DFT results

Task: estimate the r2SCAN result for La8Ir3PtAu4 [R-3m].
Answer: Pt 5d orbital occupancy per atom 8.9, band center ε_5d − EF of occupied Pt states -3.67 eV, Au 5d orbital occupancy per atom 9.6 and band center ε_5d − EF of occupied Au states -4.98 eV

Q: What does r2SCAN give for Fe3Rh [Fm-3m]?
A: The lightness (L*) is 81, the CIELAB red-green coordinate a* is 2, the CIE b* is 6 and the CIELAB chroma C* is 7.